Computed values

Sc3Mg3In2 in Pm was studied in r2SCAN meta-GGA, where its stiffness matrix element C44 equals 45.1 GPa, its stiffness matrix element C55 equals 17.5 GPa, its stiffness matrix element C66 equals 23.4 GPa, its stiffness matrix element C15 equals 7.6 GPa, its stiffness matrix element C25 equals 9.0 GPa and its stiffness matrix element C35 equals -16.5 GPa.

Within r2SCAN meta-GGA, YSc5 in P-62m is found to have a stiffness matrix element C11 of 99.2 GPa, a stiffness matrix element C12 of 40.8 GPa, a stiffness matrix element C13 of 21.0 GPa, a stiffness matrix element C33 of 116 GPa and a stiffness matrix element C44 of 32.8 GPa.

Within r2SCAN meta-GGA, CuGa2Se4 in P-42m is found to have a stiffness matrix element C11 of 65.6 GPa, a stiffness matrix element C12 of 47.1 GPa, a stiffness matrix element C13 of 35.0 GPa, a stiffness matrix element C33 of 69.0 GPa, a stiffness matrix element C44 of 29.4 GPa and a stiffness matrix element C66 of 28.3 GPa.

Sr2BeP2 in Cmc21 was studied in r2SCAN meta-GGA, where its stiffness matrix element C44 equals 31.4 GPa, its stiffness matrix element C55 equals 32.8 GPa and its stiffness matrix element C66 equals 40.7 GPa.

VMoAs4 in Cm was studied in r2SCAN meta-GGA, where its stiffness matrix element C44 equals 114 GPa, its stiffness matrix element C55 equals 98.3 GPa, its stiffness matrix element C66 equals 89.6 GPa, its stiffness matrix element C15 equals 5.4 GPa, its stiffness matrix element C25 equals 6.4 GPa and its stiffness matrix element C35 equals 1.0 GPa.

C15H19ClO3 in P-1 was studied in r²SCAN+rVV10, where its stiffness matrix element C24 equals 0.1 GPa, its stiffness matrix element C25 equals 0.1 GPa, its stiffness matrix element C26 equals -2.0 GPa, its stiffness matrix element C34 equals 0.9 GPa, its stiffness matrix element C35 equals -0.9 GPa and its stiffness matrix element C36 equals 1.9 GPa.

C8H13Br2NO4 in P21 was studied in r²SCAN+rVV10, where its stiffness matrix element C46 equals -0.2 GPa.

Within r2SCAN meta-GGA, Pt2ZnIn2 in P-3m1 is found to have a stiffness matrix element C11 of 178 GPa, a stiffness matrix element C12 of 110 GPa, a stiffness matrix element C13 of 98.0 GPa, a stiffness matrix element C33 of 239 GPa, a stiffness matrix element C44 of 55.7 GPa and a stiffness matrix element C14 of -7.9 GPa.

Ni2Si in Pmmn was studied in r2SCAN meta-GGA, where its stiffness matrix element C11 equals 220 GPa, its stiffness matrix element C12 equals 156 GPa, its stiffness matrix element C13 equals 181 GPa, its stiffness matrix element C22 equals 386 GPa, its stiffness matrix element C23 equals 164 GPa and its stiffness matrix element C33 equals 402 GPa.

Within r2SCAN meta-GGA, V6AuSb in Pm-3 is found to have a stiffness matrix element C11 of 273 GPa, a stiffness matrix element C12 of 63.6 GPa and a stiffness matrix element C44 of 65.9 GPa.

Within r2SCAN meta-GGA, Zr2ON2 in P1 is found to have a stiffness matrix element C24 of -0.4 GPa, a stiffness matrix element C25 of -0.2 GPa, a stiffness matrix element C26 of -8.0 GPa, a stiffness matrix element C34 of -0.5 GPa, a stiffness matrix element C35 of 0.0 GPa and a stiffness matrix element C36 of 5.8 GPa.

Within r2SCAN meta-GGA, Ag2CuZnF6 in P21/c is found to have a stiffness matrix element C46 of -1.4 GPa.

Ba4TiRu3O12 in R-3m was studied in r2SCAN meta-GGA, where its stiffness matrix element C11 equals 231 GPa, its stiffness matrix element C12 equals 80.9 GPa, its stiffness matrix element C13 equals 77.1 GPa, its stiffness matrix element C33 equals 268 GPa, its stiffness matrix element C44 equals 36.1 GPa and its stiffness matrix element C14 equals 4.1 GPa.

CsAg3SeS in P3m1 was studied in r²SCAN+rVV10, where its stiffness matrix element C11 equals 39.9 GPa, its stiffness matrix element C12 equals 14.2 GPa, its stiffness matrix element C13 equals 13.2 GPa, its stiffness matrix element C33 equals 10.8 GPa, its stiffness matrix element C44 equals 15.0 GPa and its stiffness matrix element C14 equals 8.5 GPa.

Within r²SCAN+rVV10, NbPCl10 in P-1 is found to have a stiffness matrix element C44 of 8.8 GPa, a stiffness matrix element C55 of 7.3 GPa, a stiffness matrix element C66 of 5.7 GPa, a stiffness matrix element C14 of -0.4 GPa, a stiffness matrix element C15 of -0.6 GPa and a stiffness matrix element C16 of 0.6 GPa.

AgHgI2 in P-1 was studied in r²SCAN+rVV10, where its stiffness matrix element C45 equals 1.0 GPa, its stiffness matrix element C46 equals -0.7 GPa and its stiffness matrix element C56 equals -4.0 GPa.

Mg3Ga4Al4 in Immm was studied in r2SCAN meta-GGA, where its stiffness matrix element C44 equals 9.1 GPa, its stiffness matrix element C55 equals 10.9 GPa and its stiffness matrix element C66 equals 22.2 GPa.

C11H12N4O8Zn2 in P-1 was studied in r²SCAN+rVV10, where its stiffness matrix element C24 equals 12.0 GPa, its stiffness matrix element C25 equals 1.7 GPa, its stiffness matrix element C26 equals 6.0 GPa, its stiffness matrix element C34 equals 9.4 GPa, its stiffness matrix element C35 equals -2.4 GPa and its stiffness matrix element C36 equals -3.3 GPa.

Within r2SCAN meta-GGA, Ti5PdZn4 in Pmmm is found to have a stiffness matrix element C11 of 206 GPa, a stiffness matrix element C12 of 101 GPa, a stiffness matrix element C13 of 58.4 GPa, a stiffness matrix element C22 of 167 GPa, a stiffness matrix element C23 of 109 GPa and a stiffness matrix element C33 of 197 GPa.

Within r²SCAN+U, MgCoGe2O6 in P-1 is found to have a stiffness matrix element C45 of 2.5 GPa, a stiffness matrix element C46 of 4.1 GPa and a stiffness matrix element C56 of -4.4 GPa.

C13H12N2O3 in P-1 was studied in r²SCAN+rVV10, where its stiffness matrix element C44 equals 8.6 GPa, its stiffness matrix element C55 equals 9.6 GPa, its stiffness matrix element C66 equals 8.4 GPa, its stiffness matrix element C14 equals -1.0 GPa, its stiffness matrix element C15 equals 2.2 GPa and its stiffness matrix element C16 equals 1.6 GPa.

Within r²SCAN+rVV10, Au2SeBr3 in P-1 is found to have a stiffness matrix element C45 of -3.9 GPa, a stiffness matrix element C46 of -1.0 GPa and a stiffness matrix element C56 of -2.7 GPa.

Ta4FeAl in P4/mcc was studied in r2SCAN meta-GGA, where its stiffness matrix element C11 equals 311 GPa, its stiffness matrix element C12 equals 146 GPa, its stiffness matrix element C13 equals 115 GPa, its stiffness matrix element C33 equals 366 GPa, its stiffness matrix element C44 equals 112 GPa and its stiffness matrix element C66 equals 105 GPa.

Cu3B2P2O9(HPO4)(OH)2 in Cc was studied in r2SCAN meta-GGA, where its stiffness matrix element C11 equals 247 GPa, its stiffness matrix element C12 equals 91.5 GPa, its stiffness matrix element C13 equals 63.9 GPa, its stiffness matrix element C22 equals 150 GPa, its stiffness matrix element C23 equals 55.8 GPa and its stiffness matrix element C33 equals 159 GPa.

Within r2SCAN meta-GGA, La3Ni2Sn3 in Cmcm is found to have a stiffness matrix element C11 of 122 GPa, a stiffness matrix element C12 of 60.1 GPa, a stiffness matrix element C13 of 48.8 GPa, a stiffness matrix element C22 of 96.8 GPa, a stiffness matrix element C23 of 37.6 GPa and a stiffness matrix element C33 of 124 GPa.

Within r2SCAN meta-GGA, Y8NiZn2 in C2/m is found to have a stiffness matrix element C46 of 3.8 GPa.

Within r²SCAN+rVV10, SrAu2SnSe4 in I222 is found to have a stiffness matrix element C44 of 3.9 GPa, a stiffness matrix element C55 of 16.3 GPa and a stiffness matrix element C66 of 7.6 GPa.

Within r2SCAN meta-GGA, BaAgMgF6 in C2/m is found to have a stiffness matrix element C11 of 104 GPa, a stiffness matrix element C12 of 50.8 GPa, a stiffness matrix element C13 of 38.5 GPa, a stiffness matrix element C22 of 120 GPa, a stiffness matrix element C23 of 47.7 GPa and a stiffness matrix element C33 of 51.9 GPa.

Within r2SCAN meta-GGA, HfCo2Si2 in I4/mmm is found to have a stiffness matrix element C11 of 345 GPa, a stiffness matrix element C12 of 139 GPa, a stiffness matrix element C13 of 132 GPa, a stiffness matrix element C33 of 369 GPa, a stiffness matrix element C44 of 127 GPa and a stiffness matrix element C66 of 148 GPa.

Within r²SCAN+rVV10, Bi3SbTe2 in C2/c (remark: elastically unstable) is found to have a stiffness matrix element C11 of 70.2 GPa, a stiffness matrix element C12 of 35.7 GPa, a stiffness matrix element C13 of 55.5 GPa, a stiffness matrix element C22 of 64.0 GPa, a stiffness matrix element C23 of 50.9 GPa and a stiffness matrix element C33 of 60.7 GPa.

Within r2SCAN meta-GGA, Pt6Cu2B in Fm-3m is found to have a stiffness matrix element C11 of 306 GPa, a stiffness matrix element C12 of 189 GPa and a stiffness matrix element C44 of 34.3 GPa.

C6H16Br6N4O4Re in P-1 was studied in r²SCAN+rVV10, where its stiffness matrix element C45 equals 3.3 GPa, its stiffness matrix element C46 equals -1.0 GPa and its stiffness matrix element C56 equals -1.7 GPa.